DFT results

LiIrPbH6 [F-43m] by r2SCAN -> mean atomic volume 10.8 Å³ per atom
alpha-HfNBr by r2SCAN+rVV10 (remark: without LO-TO splitting) -> highest phonon wavenumber at q = 0 (without LO–TO splitting) 690 cm-1
C7H8BrNO2 [P21/c] by r2SCAN+rVV10 -> theoretical lowest direct bandgap 3.08 eV
RbZnInAs2 [Pnma] by HSE06+D3 -> mean atomic volume 24.7 Å³ per atom